Simulation summary

With r2SCAN meta-GGA, we obtain for ordered K$_{0.5}$Na$_{0.5}$NbO$_3$ [Pm, no. 6] (-2.25% equibiaxial strain in (001)) (remark: doubtful: two programs disagree under PBEsol) a shortest center-to-vertex distance in the Na coordination polyhedron of 2.472 Å and a maximum first-shell bond length around sodium of 3.230 Å.